- FeS (R32): r2SCAN net magnetic moment 0.00 μB per formula unit
- CsNb2Ge2As2 (I4/mmm): r2SCAN+rVV10 net magnetic moment 0.00 μB per formula unit
- K$_{2}$MgCrCl$_{6}$ (I4/mmm): r2SCAN+U+rVV10 net magnetic moment 4.0 μB per formula unit
- CuNiSe2 (Pc): r2SCAN net magnetic moment 0.61 μB per formula unit
- AgCo$_{2}$BO$_{4}$ (I-42m): HSE12 (remark: not the ground state) net magnetic moment 6.0 μB per formula unit
- Zr$_{5}$Si$_{3}$ (I4/mcm): r2SCAN net magnetic moment 0.00 μB per formula unit
- PrOs$_{4}$B$_{4}$ (P4$_{2}$/n): r2SCAN (remark: 4f moments left out) net magnetic moment 0.00 μB per formula unit
- Pt₆VNb (P4/mmm, no. 123): r2SCAN net magnetic moment 2.18 μB per formula unit
- Ru$_{5}$Si$_{4}$ (Pnma): r2SCAN net magnetic moment 0.00 μB per formula unit
- Na$_{3}$Mn$_{2}$F$_{7}$ (I4/mmm): PBE+U net magnetic moment 0.00 μB per formula unit
- MoCl$_{3}$ (molybdenum trichloride) (R-3c): HSE06 net magnetic moment 0.00 μB per formula unit
- GdPd$_{2}$Ga$_{3}$ (P6/mmm): HSE06 (remark: other calculations of this phase find no net moment) net magnetic moment 7.13 μB per formula unit